Computed values

Task: estimate the PBEsol result for Ga4P3Sb (Amm2).
Answer: unit-cell volume 353.4 Å³, number of formula units Z 2 and volume per atom 22.09 Å³

Q: What does r2SCAN+D3(BJ) give for Y2HfTiN2O4 (C2)?
A: The unit-cell volume is 243.7 Å³ and the number of atoms in the cell is 20.

Q: What does PET-MAD-S 1.6 (machine-learned potential) give for Sn3As4 (P6_3/m)?
A: The unit-cell volume is 462.2 Å³ and the number of formula units Z is 2.

Task: estimate the vdW-DF3-opt2 result for InAuSn (I4/mmm).
Answer: unit-cell volume 280.1 Å³ and number of atoms in the cell 12

Task: estimate the r2SCAN+rVV10 result for tetragonal barium dioxide.
Answer: unit-cell volume 97.92 Å³ and number of formula units Z 2

Q: What does PET-MAD-S 1.6 (machine-learned potential) give for In3AsSb2 (P3m1)?
A: The unit-cell volume is 196.1 Å³ and the number of formula units Z is 1.

Task: estimate the r2SCAN+rVV10 result for Fe3TaSe5 (P3m1).
Answer: unit-cell volume (9 atoms) 189.2 Å³ and volume per atom 21.02 Å³

Q: What does r²SCAN give for CaAuTl (Cmcm)?
A: The unit-cell volume (Z = 4) is 306.0 Å³.